Crystal & Symmetry & System & Functional & Remark & Substitutional energy [eV] \\
\hline
tetragonal Al$_{3}$Cr & I4/mmm & W-on-Cr substitution (W$_{\mathrm{Cr}}$), 1-in-8 replacement & vdW-DF & doubtful: it includes the strain energy of another functional's geometry & 0.20 \\
monoclinic VScO$_{4}$ & C2/c & Ag-on-vanadium substitution (Ag$_{\mathrm{V}}$), 1-in-4 replacement & r²SCAN & doubtful: two programs disagree under PBEsol & 11.96 \\
ZrPtSe2Te2 & P3m1 & I substituting for Se (next to 3 Zr), 1 in 8 & rVV10 & - & 0.24 \\
hexagonal Ti$_{2}$PSb & P6$_{3}$/mmc & Ge-on-Sb substitution (Ge$_{\mathrm{Sb}}$), 1-in-8 replacement & r²SCAN & - & 0.48 \\
orthorhombic Al$_{5}$GaAs$_{3}$Sb$_{3}$ & Pmm2 & Sn-on-Sb substitution (Sn$_{\mathrm{Sb}}$) (site 1 of 3), 1-in-6 replacement & PET-OMAD-S (machine-learned potential) & - & 1.01 \\
monoclinic Sn$_{2}$Ni$_{3}$ & C2/m & Al-on-Sn substitution (Al$_{\mathrm{Sn}}$) (6-fold site), 1-in-12 replacement & r2SCAN-L & doubtful: it includes the strain energy of another functional's geometry & -0.61 \\
In2Al5Sb7 & I-4m2 & Si substituting for Al (site 3 of 3), 1 in 10 & HSE & doubtful: it includes the strain energy of another functional's geometry & 1.86 \\
A15 AlNb$_{3}$ & - & Ir-on-Nb substitution (Ir$_{\mathrm{Nb}}$), 1-in-24 replacement & HSE & - & -1.96 \\
monoclinic Zn$_{2}$HgCd$_{4}$S$_{7}$ & Cm & P-on-S substitution (P$_{\mathrm{S}}$) (site 3 of 7), 1-in-21 replacement & GGA-PBEsol & - & 2.29 \\
tetragonal PtS & - & Rh-on-Pt substitution (Rh$_{\mathrm{Pt}}$), 1-in-16 replacement & GGA-PBEsol & doubtful: it includes the strain energy of another functional's geometry & 0.46 \\
orthorhombic NbCu$_{3}$S$_{2}$Te$_{2}$ & Cmm2 & Se-on-S substitution (Se$_{\mathrm{S}}$), 1-in-8 replacement & SCAN+rVV10 & doubtful: it includes the strain energy of another functional's geometry & 0.36 \\
Cd2SnSiAs4 & I-4 & Ta substituting for Sn, 1 in 4 & HSE & doubtful: it includes the strain energy of another functional's geometry & 0.99 \\
tetragonal Rh$_{4}$MgCa$_{2}$As$_{3}$ & P$\bar{4}$m2 & Si-on-As substitution (Si$_{\mathrm{As}}$) (4-fold site), 1-in-12 replacement & rev-vdW-DF2 & doubtful: it includes the strain energy of another functional's geometry & -0.42 \\
monoclinic Pt$_{4}$Sr$_{3}$Ge$_{2}$ & C2/m & Ba-on-Sr substitution (Ba$_{\mathrm{Sr}}$) (12-fold site), 1-in-9 replacement & HSE & - & 0.05 \\
orthorhombic Ga$_{2}$AuPtLa & Cmme & Ir-on-Pt substitution (Ir$_{\mathrm{Pt}}$), 1-in-6 replacement & MACE-MPA-0 (machine-learned potential) & - & 0.84 \\
tetragonal Rh$_{2}$FeHf$_{3}$ & P4/mmm & Au-on-Rh substitution (Au$_{\mathrm{Rh}}$), 1-in-8 replacement & PET-OMat-S (machine-learned potential) & - & 1.17 \\